{"compound": "tetragonal La-Au-Al compound LaAu3Al4", "space_group": "P4/mmm", "method": "DFT (r2SCAN)", "La-site V_zz [×10²¹ V/m²]": 11.0, "EFG asymmetry parameter η at the La site": 0.00, "size of the La NMR quadrupolar coupling C_Q [MHz]": 54.7, "highest nuclear quadrupole resonance frequency of lanthanum [MHz]": 11.7, "Al-site V_zz [×10²¹ V/m²]": 0.76, "EFG asymmetry parameter η at the Al site": 0.81}
{"compound": "orthorhombic Y2CoPdGe4 (yttrium cobalt palladium germanide)", "space_group": "Amm2", "method": "DFT (r2SCAN)", "Co-site V_zz [×10²¹ V/m²]": -0.39, "EFG asymmetry parameter η at the Co site": 0.21, "size of the Co NMR quadrupolar coupling C_Q [MHz]": 3.92, "highest nuclear quadrupole resonance frequency of cobalt [MHz]": 0.837, "Pd-site V_zz [×10²¹ V/m²]": -2.88, "EFG asymmetry parameter η at the Pd site": 0.01}
{"compound": "LaPd2AsP", "space_group": "P4/nmm", "method": "DFT (r2SCAN)", "La-site V_zz [×10²¹ V/m²]": 0.35, "EFG asymmetry parameter η at the La site": 0.00, "size of the La NMR quadrupolar coupling C_Q [MHz]": 1.77, "highest nuclear quadrupole resonance frequency of lanthanum [MHz]": 0.379, "As-site V_zz [×10²¹ V/m²]": -11.6, "EFG asymmetry parameter η at the As site": 0.00}
{"compound": "PtCu6Ga2", "space_group": "C2/c", "method": "DFT (r2SCAN)", "Ga-site V_zz [×10²¹ V/m²]": -4.05, "EFG asymmetry parameter η at the Ga site": 0.16, "size of the Ga NMR quadrupolar coupling C_Q [MHz]": 16.8, "highest nuclear quadrupole resonance frequency of gallium [MHz]": 8.42}
{"compound": "CuAu3Zn2", "space_group": "Cmmm", "method": "DFT (r2SCAN)", "Cu-site V_zz [×10²¹ V/m²]": 0.37, "EFG asymmetry parameter η at the Cu site": 0.23, "size of the Cu NMR quadrupolar coupling C_Q [MHz]": 1.97, "highest nuclear quadrupole resonance frequency of copper [MHz]": 0.991}
{"compound": "monoclinic Tl2CaTa2O7 (thallium calcium tantalum oxide)", "space_group": "C2/m", "method": "r2SCAN+rVV10", "Tl-site V_zz [×10²¹ V/m²]": 10.3, "EFG asymmetry parameter η at the Tl site": 0.96, "Ca-site V_zz [×10²¹ V/m²]": 0.24, "EFG asymmetry parameter η at the Ca site": 0.12, "size of the Ca NMR quadrupolar coupling C_Q [MHz]": 0.238, "highest nuclear quadrupole resonance frequency of calcium [MHz]": 0.051}
{"compound": "Ba3BiSn2O9", "space_group": "P-3m1", "method": "DFT (r2SCAN)", "Bi-site V_zz [×10²¹ V/m²]": 0.10, "EFG asymmetry parameter η at the Bi site": 0.00, "size of the Bi NMR quadrupolar coupling C_Q [MHz]": 1.05, "highest nuclear quadrupole resonance frequency of bismuth [MHz]": 0.174, "Sn-site V_zz [×10²¹ V/m²]": -0.53, "EFG asymmetry parameter η at the Sn site": 0.00}
{"compound": "tetragonal Ta-Pd-Pt-Cu compound TaPdPtCu", "space_group": "I-4m2", "method": "DFT (r2SCAN)", "Pd-site V_zz [×10²¹ V/m²]": -1.92, "EFG asymmetry parameter η at the Pd site": 0.00, "size of the Pd NMR quadrupolar coupling C_Q [MHz]": 30.6, "highest nuclear quadrupole resonance frequency of palladium [MHz]": 9.17, "Cu-site V_zz [×10²¹ V/m²]": -0.62}
{"compound": "tetragonal Hf-Ni-Ga compound HfNi14Ga", "space_group": "P4/mmm", "method": "DFT (r2SCAN)", "Hf-site V_zz [×10²¹ V/m²]": -8.28, "EFG asymmetry parameter η at the Hf site": 0.00, "size of the Hf NMR quadrupolar coupling C_Q [MHz]": 675, "highest nuclear quadrupole resonance frequency of hafnium [MHz]": 145, "Ga-site V_zz [×10²¹ V/m²]": 0.20, "EFG asymmetry parameter η at the Ga site": 0.00}
{"compound": "monoclinic C6H14CuN2O5", "space_group": "C2/c", "method": "r2SCAN+rVV10", "N-site V_zz [×10²¹ V/m²]": -5.77, "EFG asymmetry parameter η at the N site": 0.55, "size of the N NMR quadrupolar coupling C_Q [MHz]": 2.85, "highest nuclear quadrupole resonance frequency of nitrogen [MHz]": 2.53, "Cu-site V_zz [×10²¹ V/m²]": -10.1, "EFG asymmetry parameter η at the Cu site": 0.45}
{"compound": "trigonal uranium(IV) phosphite", "space_group": "P-3m1", "method": "r2SCAN+rVV10", "O-site V_zz [×10²¹ V/m²]": 8.44, "EFG asymmetry parameter η at the O site": 0.05, "size of the O NMR quadrupolar coupling C_Q [MHz]": 5.23, "highest nuclear quadrupole resonance frequency of oxygen [MHz]": 1.57}
{"compound": "hexagonal Gd-Rh-Au-In compound Gd3RhAu2In3", "space_group": "P-62m", "method": "DFT (r2SCAN)", "Gd-site V_zz [×10²¹ V/m²]": -2.64, "size of the Gd NMR quadrupolar coupling C_Q [MHz]": 81.0, "highest nuclear quadrupole resonance frequency of gadolinium [MHz]": 40.9, "Rh-site V_zz [×10²¹ V/m²]": 5.31, "EFG asymmetry parameter η at the Rh site": 0.32}